DFT results

compound	space group	method	result
AlGaSbAs	No. 8	DFT-LDA	unit cell volume (8 atoms) 203.4 Å³
AlGa3Sm4Sr4O16	No. 99	rev-vdW-DF2	volume of the unit cell 376.6 Å³; number of atoms in the cell 28
MgCaAsI	No. 25	AM05	volume of the unit cell (Z = 1) 145.8 Å³
SrNiPtZn2	Cmcm	r2SCAN+rVV10	volume of the conventional unit cell 364.4 Å³; number of atoms in the cell 20
NiCuAl	Cmcm	r2SCAN meta-GGA	cell volume (12 atoms) 140.2 Å³; volume per atom 11.68 Å³
Cr3Ta2Ge	No. 194	r2SCAN meta-GGA	unit cell volume 166.7 Å³; number of formula units Z 2
half-Heusler NiMnSb	F-43m	GGA-PBE	unit cell volume 205.5 Å³; number of atoms in the cell 12
Zn2SrBaSi2	No. 164	r2SCAN+SOC	volume of the conventional unit cell (6 atoms) 151.9 Å³; volume per atom 25.31 Å³
palladinite (palladium oxide)	-	r2SCAN meta-GGA	unit cell volume 50.04 Å³; number of formula units Z 2
Sn2GePb5	No. 35	r2SCAN meta-GGA	cell volume (Z = 2) 602.6 Å³
NaHgF3	R3c	r2SCAN meta-GGA	cell volume V (hexagonal axes) 441.0 Å³; number of atoms in the cell 30
orthoferrite ytterbium ferrite	-	r2SCAN meta-GGA	unit cell volume (20 atoms) 218.8 Å³
TiZrSSe3	P3m1	r2SCAN+rVV10	unit cell volume 139.2 Å³; number of formula units Z 1; volume per atom 23.20 Å³
WLiRbO4	No. 82	GGA-PBE	unit cell volume (14 atoms) 277.1 Å³
Bi2Sr4O	No. 107	r2SCAN meta-GGA	volume of the conventional unit cell (Z = 2) 445.1 Å³
Lu8Te	P-62m	SevenNet-0 (machine-learned potential)	unit cell volume (9 atoms) 259.6 Å³
MoZr4N5	No. 166	GGA-PBEsol	volume of the conventional unit cell (hexagonal axes) 341.7 Å³; number of formula units Z 3
stannite-type SnCdCu2Te4	-	r2SCAN+rVV10	cell volume V (16 atoms) 475.5 Å³
thallium chlorate (TlClO3)	No. 160	r2SCAN meta-GGA	cell volume (hexagonal axes, 15 atoms) 256.6 Å³; volume per atom 17.11 Å³
RuMnSr2O6	No. 87	r2SCAN+U	unit cell volume (Z = 2) 240.2 Å³
CaBa3Si8	No. 155	HSE06 hybrid DFT	unit cell volume (hexagonal axes) 873.4 Å³; number of formula units Z 3
HfTiN	Cmmm	HSEsol	unit-cell volume (12 atoms) 161.2 Å³
CdMgC2N4	No. 166	WC	cell volume (hexagonal axes) 291.4 Å³; number of formula units Z 3
Hg4Sr2Ba	No. 71	HISS	conventional cell volume 473.5 Å³; number of atoms in the cell 14
magnesium orthostannate (Mg2SnO4)	No. 55	AM05	unit-cell volume 160.6 Å³; number of formula units Z 2
NbTaTi2Ge4As4	No. 107	r2SCAN+SOC	unit cell volume 402.1 Å³; number of formula units Z 2
Bi2Na	No. 227	r2SCAN meta-GGA	conventional cell volume (Z = 8) 825.0 Å³; volume per atom 34.38 Å³
Mn2GeO5	No. 9	r2SCAN+U+rVV10	unit cell volume 322.2 Å³; number of atoms in the cell 32
Zn3K2H8	No. 7	r2SCAN meta-GGA	cell volume 378.0 Å³; number of atoms in the cell 26
B11 AgTi	No. 129	PET-OMAD-S (machine-learned potential)	conventional cell volume (4 atoms) 65.65 Å³
PbSnSSe	R3m	SevenNet-0 (machine-learned potential)	unit cell volume (hexagonal axes, Z = 3) 331.2 Å³; volume per atom 27.60 Å³
BeHg2Te3	No. 139	r2SCAN meta-GGA	unit cell volume 309.0 Å³; number of atoms in the cell 12; volume per atom 25.75 Å³